Computed values

When InGaZnO4(11-20) (R3m) contacted by Sb(0001) (R-3m) is calculated with r2SCAN+rVV10 with HSE06 band edges (remark: this method failed a lab check: a barrier's change between two metals on one substrate), the barrier height ΦBn is 0.59 eV and the barrier height ΦBp is 2.40 eV.
When Si(001) contacted by Ir2Si is calculated with r2SCAN with HSE06 band edges, the barrier height ΦBn is 0.742 eV and the barrier height ΦBp is 0.377 eV.
When Si(001)/Er3Si5(11-21) heterointerface with N atoms occupying Si sites (sheet concentration of 1.69×10¹⁴ atoms/cm²) is calculated with r2SCAN (remark: another sort of site lies lower; a lone dopant may differ; an idealized interface; this method failed its lab check), the barrier height for electrons (ΦB,n) is 0.55 eV and the Schottky barrier height for holes is 0.23 eV.
When Si(111) contacted by Lu3Si5, with interfacial B is calculated with r2SCAN with HSE06 band edges (remark: this method failed its lab check), the barrier height ΦBn is 0.12 eV and the barrier height ΦBp is 1.00 eV.
When the interface between amorphous Ti0.6Mg0.4O1.6 and 4H-SiC is calculated with r2SCAN with hybrid band edges (remark: a learned potential made the glass; this method failed a lab check: barrier for electrons), the electron injection barrier is -0.08 eV.
When Si(001) contacted by Hf3Si2 is calculated with r2SCAN with HSE06 band edges (remark: this method failed its lab check), the barrier height ΦBn is 0.23 eV and the barrier height ΦBp is 0.89 eV.
When SiGe(110) contacted by YSb is calculated with r2SCAN with HSE06 band edges (remark: this method failed its lab check), the barrier height ΦBn is 0.82 eV and the barrier height ΦBp is 0.22 eV.
We ran r2SCAN with HSE06 band edges on AlP(110) contacted by TaNi2 (remark: this method failed its lab check) and found that its barrier height ΦBn is 0.67 eV and its barrier height ΦBp is 1.59 eV.
We ran r2SCAN with HSE06 band edges on AlN(0001) contacted by RhBi (remark: this method failed its lab check) and found that its barrier height ΦBn is 1.94 eV and its barrier height ΦBp is 3.66 eV.
We ran r2SCAN with HSE06 band edges on InAlAs2(001) contacted by HfGa2 (remark: this method failed its lab check) and found that its barrier height ΦBn is 0.53 eV and its barrier height ΦBp is 0.83 eV.
When AlN(11-20) (P63mc) contacted by CuAl2(110) (I4/mcm), lattice match 2 is calculated with r2SCAN+rVV10 with HSE06 band edges (remark: this method failed a lab check: a barrier's change between two metals on one substrate), the barrier height ΦBn is 2.20 eV and the barrier height ΦBp is 3.45 eV.
When GaN(000-1) contacted by ScGa is calculated with r2SCAN with HSE06 band edges (remark: this method failed its lab check), the barrier height ΦBn is 0.91 eV and the barrier height ΦBp is 2.25 eV.